Calculated properties

According to HISS, AlGaLu4Pt4 in C2/m, #12 has a unit cell volume of 397.1 Å³ and a number of atoms in the cell of 20.
According to PBEsol, wurtzite CdS in P63mc has a volume of the unit cell of 98.47 Å³ and a number of formula units Z of 2.
According to AM05, FeMnP2Zr in F222, #22 has a volume of the conventional unit cell of 252.8 Å³ and a number of formula units Z of 4.
According to vdW-DF2, C6CrO6 in Pnma, #62 has a conventional cell volume of 807.0 Å³ and a number of formula units Z of 4.